Computed values

| compound | symmetry | theory | result |
|---|---|---|---|
| TaSn2GaO6 | R3 | r2SCAN+rVV10 | magnetic moment 0.00 μB/formula unit |
| ScBiBa2O6 | Fm-3m | r2SCANh | magnetic moment per formula unit 0.00 μB |